{"compound": "Na2Pt(OH)6", "space_group": "P-3", "method": "r2SCAN+rVV10", "remark": "without LO-TO splitting", "top optical phonon [cm⁻¹]": 3540}
{"compound": "Ta6Mo", "space_group": "R-3", "method": "PET-OMAD-S (machine-learned potential)", "energy of formation [eV per atom]": -0.03}